Within r2SCAN meta-GGA, trigonal Cs2BeSiH6 [P3m1, #156] is found to have a unit-cell volume (Z = 1) of 211.9 Å³.
Y3N2 [R-3m] was studied in r2SCAN meta-GGA, where its unit-cell volume (hexagonal axes) equals 277.7 Å³ and its number of formula units Z equals 3.
Within HSE06 hybrid DFT, Ta3Nb4 [I4/mmm] is found to have a unit-cell volume of 251.0 Å³ and a number of formula units Z of 2.
triclinic Ca13Pb2Ti15Tc2O48 [P1, #1] was studied in r2SCAN meta-GGA, where its unit-cell volume (Z = 1) equals 908.0 Å³.
Within DFT (PBEsol), tetragonal MgHgSe2 [I-42d, #122] is found to have a unit-cell volume of 438.7 Å³ and a number of formula units Z of 4.
Within SevenNet-0 (machine-learned potential), triclinic Sn3Si2GeSe12 [P1, #1] is found to have a unit-cell volume of 541.4 Å³ and a number of atoms in the cell of 18.
tetragonal Cr2In [I4/mmm, #139] was studied in PET-OMat-S (machine-learned potential), where its unit-cell volume equals 88.83 Å³ and its number of atoms in the cell equals 6.
Ge3SnC4 [Pm] was studied in r2SCAN meta-GGA, where its unit-cell volume equals 113.6 Å³ and its number of atoms in the cell equals 8.
Within r²SCAN+rVV10, orthorhombic HfMo2O8 [Pmn21, #31] is found to have a unit-cell volume (Z = 2) of 389.4 Å³ and a volume per atom of 17.70 Å³.
Within vdW-DF-C09, orthorhombic Cd3Sn5O8 [Fmm2, #42] is found to have a unit-cell volume of 1103 Å³, a number of atoms in the cell of 64 and a volume per atom of 17.24 Å³.
Within r²SCANh, tetragonal Ag2InBSe4 [I-4, #82] is found to have a unit-cell volume (16 atoms) of 374.4 Å³.
Within BEEF-vdW, rhombohedral Ta2NiAl3 [R-3m, #166] is found to have a unit-cell volume (hexagonal axes, Z = 3) of 268.1 Å³.